1. Sc2TiMnAu8 (I4/mmm): GGA-PBEsol magnetization M 0.4 μB/atom
2. K3PuB2O6 (No. 12): r2SCAN meta-GGA magnetization M 0.4 μB/atom
3. FeNa3Se3 (No. 14): r2SCAN meta-GGA magnetization M 0.0 μB/atom
4. Al3Ni2Pa (No. 191): r2SCAN meta-GGA magnetization M 0.0 μB/atom